cesium cadmium indium chloride (CsCd2InCl6) (space group Cmcm, #63) | r2SCAN+rVV10 | EFG tensor eigenvalue V_zz for In: -1.41 ×10²¹ V/m² | EFG asymmetry parameter η at the In site: 0.86 | size of the In NMR quadrupolar coupling C_Q: 26.3 MHz | highest nuclear quadrupole resonance frequency of indium: 4.11 MHz
Ge1 Na1 Sb1 (space group P63mc, #186), biaxial ε_∥ = +1%, (0001) plane | PET-OMat-S (machine-learned potential) | volume: 28.9 Å^3/atom
K2Fe2NpO6 (space group Cm) | r2SCAN+U | computed smallest valence-to-conduction band separation at the same k-point: 1.44 eV | computed electronic band gap E_g with SOC included: 1.19 eV
Pd-Pt-Au compound Pd4Pt3Au2 (space group C2/m, #12) | r2SCAN | mean Bader effective charge Q_B of Pd: 0.10 e | mean Bader effective charge Q_B of Pt: -0.14 e | mean Bader effective charge Q_B of Au: 0.01 e
YHfCo4 (space group F-43m) | r2SCAN+SOC | Y orbital moment for magnetization along the a axis: -0.010 μ_B | Hf orbital moment for magnetization along the a axis: -0.028 μ_B | Co orbital moment for magnetization along the a axis: 0.077 μ_B
3R-NbSe2 | r2SCAN+rVV10 | n(Nb 4d) per atom summed over filled states: 4.1 | n(Se 4p) per atom summed over filled states: 4.3 | centre of gravity of the occupied Se 4p states with respect to the Fermi energy: -3.04 eV
K(100) deposited on Ba2ZrS4(001) | r2SCAN+rVV10 with HSE06 band edges (remark: this method failed a lab check: a barrier's change between two metals on one substrate) | Schottky barrier to the conduction band: -0.649 eV | Schottky barrier to the valence band: 2.01 eV
Cs2 Li1 O4 P1 (space group Cmc21, #36), hole transport | HSE06+SOC (remark: The holes are so heavy that they may hop rather than move in bands, which the calculation assumes) | 300 K Seebeck coefficient when doped to 1e+18 carriers per cubic centimeter: 755 uV/K | 300 K Seebeck coefficient when doped to 1e+19 carriers per cubic centimeter: 556 uV/K | 300 K Seebeck coefficient when doped to 1e+20 carriers per cubic centimeter: 358 uV/K | 300 K Seebeck coefficient when doped to 1e+21 carriers per cubic centimeter: 158 uV/K